Calculated properties

compound	space group	method	vibrational entropy (50 K) [J/(mol K)]	vibrational entropy (100 K) [J/(mol K)]	vibrational entropy (200 K) [J/(mol K)]	vibrational entropy (298 K) [J/(mol K)]	vibrational entropy (600 K) [J/(mol K)]	vibrational entropy (1000 K) [J/(mol K)]
spinel MgRh2O4	Fd-3m	r²SCAN	4.2	18.9	62.3	106.4	208.6	293.3
RbDyS2	R-3m	r²SCAN+rVV10	18.4	52.4	106.4	142.8	210.4	260.8
orthorhombic PbMn2SnO8	Cmmm	r²SCAN+U	11	47	133	212	389	534
orthorhombic CaCu(AsO4)(OH)	P212121	r²SCAN	9.0	39.6	106.2	162.0	285.3	388.8
CaYSe2F	P4/nmm	r²SCAN	19.5	60.0	126.5	172.0	256.5	319.5
tetragonal CH5B9Br5Cs	P4/nmm	r²SCAN+rVV10	90	178	302	403	647	872
Ni3Cu	P4/mmm	r²SCAN	4.8	26.8	74.4	109.6	176.4	226.4
wurtzstannite Cu2HgGeS4	-	r²SCAN	42.4	101.6	199.2	268.8	401.6	502.4